First-principles data

| compound | space group | functional | result |
|---|---|---|---|
| tetragonal Y4Rh3Bi8 | P-4m2 | r²SCAN+rVV10 | unit cell volume (Z = 1) 387.4 Å³ |
| monoclinic SrCoSc2S6 | C2/m | r²SCAN | conventional cell volume (40 atoms) 857.6 Å³; volume per atom 21.44 Å³ |
| trigonal K3SrNp2O9 | P3m1 | r²SCAN+U | unit cell volume (Z = 1) 247.2 Å³ |
| rhombohedral nitrogen | R-3c | r²SCAN+D4 | unit cell volume (hexagonal axes, 48 atoms) 1046 Å³ |
| trigonal Ga4Al2AsSb5 | P3m1 | r²SCAN | conventional cell volume (12 atoms) 336.7 Å³ |
| rhombohedral LiPd2H | R-3m | r²SCAN | volume of the conventional unit cell (hexagonal axes, Z = 3) 136.7 Å³ |
| Pb4C3Ge | Cm | GGA-PBE | unit cell volume 338.6 Å³; number of formula units Z 2; volume per atom 21.17 Å³ |
| chalcopyrite copper gallium diselenide | I-42d | r²SCAN+D3(BJ)-ATM | cell volume V 344.8 Å³; number of formula units Z 4; volume per atom 21.55 Å³ |
| tetragonal Y2ScInN4 | I4/mmm | PET-OMAD-S (machine-learned potential) | conventional cell volume 211.0 Å³; number of formula units Z 2; volume per atom 13.19 Å³ |
| tetragonal GdSnO | P4/nmm | r²SCAN | conventional cell volume (Z = 2) 125.3 Å³ |
| tetragonal YOF | P4/nmm | r²SCAN | unit cell volume 80.10 Å³; number of atoms in the cell 6 |
| ThInTe | P4/nmm | r²SCAN | volume of the conventional unit cell (6 atoms) 178.8 Å³ |